Simulation summary

## ordered HgS0.4Se0.6 in I-4m2
Stillinger-Weber (force field) results
unit cell volume (20 atoms): 537.7 Å³

## ScMoO4 in C2/m
r2SCAN meta-GGA results
conventional cell volume: 275.3 Å³
number of formula units Z: 4
volume per atom: 11.47 Å³

## NiCoO2 in R-3m
HSE06 hybrid DFT results
cell volume V (hexagonal axes, 12 atoms): 112.1 Å³

## Au5 Cu1 Sn2 in Pmm2
PET-OMat-S (machine-learned potential) results
remark: doubtful: it relaxed to a cell whose proportions differ from the given one's by over 8%
volume of the conventional unit cell (Z = 1): 156.2 Å³

## Al2 Ru1 Zr1 in P4/mmm
r2SCAN meta-GGA results
cell volume V (Z = 1): 64.76 Å³
volume per atom: 16.19 Å³

## ordered Sn0.5Ge0.5O in P4/nmm
rev-vdW-DF2 results
unit cell volume (8 atoms): 129.1 Å³
volume per atom: 16.14 Å³

## MgCu2SiTe3S in Pc
DFT (PBEsol) results
unit cell volume: 395.6 Å³
number of formula units Z: 2

## Te4 W3 in P63/m
DFT-LDA results
unit cell volume: 319.8 Å³
number of atoms in the cell: 14

## Br6 I3 Li1 Rb2 in C2/m
DFT (PBEsol) results
cell volume V: 906.0 Å³
number of atoms in the cell: 24
volume per atom: 37.75 Å³

## K2 O6 Sb1 Ta1 in R-3m
r2SCAN meta-GGA results
unit-cell volume (hexagonal axes): 753.6 Å³
number of atoms in the cell: 60

## PbSb2O6-type manganese antimonate
DFT (PBEsol) results
volume of the unit cell: 108.8 Å³
number of formula units Z: 1
volume per atom: 12.08 Å³

## Co3 Ir1 in Pmm2
DFT (PBEsol) results
cell volume: 45.81 Å³
number of formula units Z: 1

## Sc3Hf2ZrIr6 in C2/m
HISS results
conventional cell volume: 405.8 Å³
number of formula units Z: 2
volume per atom: 16.91 Å³

## Hf1 N3 V1 Zr1 in P-3m1
DFT (PBE) results
volume of the unit cell: 131.0 Å³
number of atoms in the cell: 12
volume per atom: 10.92 Å³

## Fe1 N4 Sr3 Y1 in P-1
r2SCAN meta-GGA results
unit cell volume (Z = 2): 311.0 Å³

## C4 Cr1 Si1 Ti2 in P3m1
DFT (PBEsol) results
unit cell volume: 186.4 Å³
number of atoms in the cell: 16

## Si1 Sn3 Te4 Zr4 in P-42m
r2SCAN meta-GGA results
volume of the conventional unit cell: 284.2 Å³
number of formula units Z: 1

## yttrium orthovanadate in P2/c
r2SCAN meta-GGA results
unit cell volume: 140.4 Å³
number of atoms in the cell: 12
volume per atom: 11.70 Å³

## LiAgIn2Te4 in I-4
r2SCAN meta-GGA results
cell volume V (16 atoms): 539.4 Å³
volume per atom: 33.71 Å³

## Ba3CaPa2N6 in C2/m
r2SCAN meta-GGA results
cell volume (24 atoms): 439.9 Å³

## Br3 Cs4 Cu1 in Cmmm
MS1 results
cell volume V (16 atoms): 820.4 Å³
volume per atom: 51.28 Å³

## Mg7 S5 Se2 in I-4m2
DFT (PBEsol) results
cell volume V: 658.3 Å³
number of formula units Z: 2
volume per atom: 23.51 Å³

## Ag6 Al1 Ga1 Sr4 in Fmm2
HSE06 hybrid DFT results
cell volume: 1300 Å³
number of formula units Z: 4

## Al5 B3 Mo3 Ru1 in Cmcm
r2SCAN meta-GGA results
unit cell volume: 581.3 Å³
number of formula units Z: 4
volume per atom: 12.11 Å³

## Ni2 Pt1 Sn4 in R-3m
r2SCAN meta-GGA results
unit cell volume (hexagonal axes, 21 atoms): 401.3 Å³

## Ag1 Al1 Y2 in Fm-3m
DFT (PBEsol) results
cell volume V: 373.4 Å³
number of formula units Z: 4
volume per atom: 23.34 Å³

## Ca1 Ni1 O2 in P4/mmm
DFT (PBEsol) results
volume of the unit cell: 44.57 Å³
number of formula units Z: 1

## O4 Ti1 V1 in C2221
r2SCAN+U results
volume of the unit cell (Z = 4): 269.8 Å³

## CdCu2O3 in Pmmn
DFT (PBEsol) results
volume of the conventional unit cell (Z = 2): 141.0 Å³

## Sn2GeTe3 in P-3m1
PET-MAD-S 1.6 (machine-learned potential) results
unit cell volume (6 atoms): 183.0 Å³

## As3 K3 Sn1 in Cm
r2SCAN+rVV10 results
cell volume: 432.7 Å³
number of atoms in the cell: 14

## Cd1 Ce1 Cs1 Se3 in Cmcm
AM05 results
cell volume V: 799.0 Å³
number of atoms in the cell: 24
volume per atom: 33.29 Å³